DFT results

formula & space group & functional & result \\
\hline
monoclinic Ba$_{6}$PdTi$_{23}$O$_{54}$ & Pm, no. 6 & r²SCAN & cell volume V 1048 Å³; number of formula units Z 1 \\
trigonal Be$_{4}$Zn$_{2}$S$_{3}$Se$_{3}$ & P3m1, no. 156 & PET-OMAD-S (machine-learned potential) & unit cell volume (12 atoms) 207.1 Å³ \\
orthorhombic TlCa$_{2}$Cl$_{5}$ & Cmcm, no. 63 & r2SCAN+rVV10 & unit cell volume (Z = 4) 911.0 Å³; volume per atom 28.47 Å³ \\
cubic WRu$_{2}$Al & Fm$\bar{3}$m, no. 225 & r²SCAN & unit cell volume 224.9 Å³; number of formula units Z 4; volume per atom 14.06 Å³ \\
tetragonal Ti$_{5}$ReSi$_{4}$ & P4/m, no. 83 & r²SCAN & unit cell volume (10 atoms) 146.5 Å³ \\
orthorhombic In$_{2}$AlBN$_{4}$ & Amm2, no. 38 & PET-MAD-S 1.6 (machine-learned potential) & unit cell volume 183.2 Å³; number of formula units Z 2; volume per atom 11.45 Å³ \\
orthorhombic NaLiGa$_{2}$Se$_{4}$ & C222$_{1}$, no. 20 & PET-OMAD-S (machine-learned potential) & volume of the conventional unit cell 814.2 Å³; number of formula units Z 4 \\
rhombohedral CdTiBr$_{6}$ & R$\bar{3}$, no. 148 & PET-OMAD-S (machine-learned potential) & cell volume (hexagonal axes) 653.2 Å³; number of atoms in the cell 24 \\
B2 IrAl & Pm$\bar{3}$m, no. 221 & GGA-PBE & conventional cell volume (Z = 1) 27.44 Å³; volume per atom 13.72 Å³ \\
rhombohedral PdZrF$_{6}$ & R$\bar{3}$, no. 148 & GGA-PBEsol & cell volume (hexagonal axes, Z = 3) 418.7 Å³ \\
NbReS2Se2 & P3m1 & rev-vdW-DF2 & unit cell volume (12 atoms) 235.8 Å³ \\
TaPd & P4/mmm & GGA-PBEsol & volume of the unit cell 31.53 Å³; number of formula units Z 1 \\